According to DFT (r2SCAN), Hf3Co2Cu3 (P-62m) has a Co-site μ_spin magnitude (incl. SOC) of 0.54 Bohr magnetons. According to HSE06+SOC, conduction electrons in NaGeTaO5 (C2/c, no. 15) has a max. power factor/τ (Seebeck magnitude ≥ 100 μV/K, T = 300 K) of 3.7 ×10¹⁰ W/(m K² s) and a max. power factor/τ (Seebeck magnitude ≥ 100 μV/K, T = 600 K) of 13 ×10¹⁰ W/(m K² s). According to hybrid DFT (HSE06), a neutral Y vacancy in MgLa2YCo (P4/mmm) (30-atom cell, from the pure elements) (remark: doubtful: it includes the strain energy of another functional's geometry) has an energy of formation of 1.91 eV. At the r²SCAN+rVV10 with HSE06 band edges level, an O monovacancy in SnHPO4 (tin(II) hydrogen phosphate) (P21/c, no. 14) (4e Wyckoff site, (x, y, z) = (0.49, 0.08, 0.77)) (remark: further charges may be stable) shows an ε(+2/0) − Ev of 1.27 eV and an Ec − ε(+2/0) of 3.18 eV. According to HSE06+D3, zinc-blende AlAs (F-43m) has a Debye temperature θD of 405 K. Measurements on it find a Debye temperature of 400 K (sphalerite). At the DFT (r2SCAN) level, Ca2Pd3Ga4Si (P-4m2, no. 115) shows a Drude plasma energy ħΩ_p of 5.06 eV, a square root of the mean-square Fermi velocity of 6.77 ×10⁵ m/s, a resistivity–mean free path product (ρλ) of 13.3 ×10⁻¹⁶ Ω m², a minimum plasma energy ħω_p of 2.91 eV, a Drude plasma energy (maximum over directions) of 5.85 eV and a resistivity–mean free path product along the best axis of 9.92 ×10⁻¹⁶ Ω m². At the hybrid DFT (HSE06) level, the Be–vacancy complex (Be_{Ga}–V_{Ga}) in CuAu-I ordered In0.5Ga0.5As (atomically ordered alloy) (remark: Be_Ga–v_Ga(0) can rearrange into a lower defect; the host may rearrange around Be_Ga–v_Ga(0); Be_Ga–v_Ga(-1) can rearrange into a lower defect; Be_Ga–v_Ga can rearrange into a lower defect) shows an ε(0/-1) − Ev of 0.19 eV and an Ec − ε(0/-1) of 0.43 eV. According to Boltzmann equation in r²SCAN+U, Rh2WO6 (Pbcn, no. 60) has a coherence fraction κC/κL at 300 K (r2SCAN+U, BTE) of 2.00 %, a lattice thermal conductivity anisotropy κ_max/κ_min at 300 K (r2SCAN+U, BTE) of 1.60, a smallest principal value of the lattice thermal conductivity tensor at 300 K from the Boltzmann transport equation with r²SCAN+U of 14.83 W/(m K), a mean phonon Γ/ω at 300 K (r2SCAN+U BTE) of 0.70 % and a r2SCAN+U direction-averaged lattice thermal conductivity κL at 300 K of 19.5 W/(m K). According to rVV10, C8H20Cu2I2N4S4 (P-1, no. 2) has a computed Eg of 1.93 eV. At the DFT (r2SCAN) level, CaRu2B2 (C2/c) shows a L* (CIELAB colour) of 73, an a* coordinate in CIELAB color space of 1, a CIELAB b* of 0.00 and a CIELAB chroma of 1. According to r²SCAN+rVV10, BaCaZnP2 (Cmc21, no. 36) (300 K) has a cubic anharmonic force as a percentage of the harmonic force at classical thermal displacements of 20, a % of heat-carrying phonon scattering from 4ph processes of 4 and a coherence contribution to lattice thermal conductivity in percent of 4. According to DFT (r2SCAN), Zr2CuIn (P4/mmm) has an elastic modulus c11 of 155 GPa, an elastic modulus c12 of 75.4 GPa, an elastic modulus c13 of 96.2 GPa, an elastic modulus c33 of 155 GPa, an elastic modulus c44 of 54.8 GPa and an elastic modulus c66 of 46.0 GPa.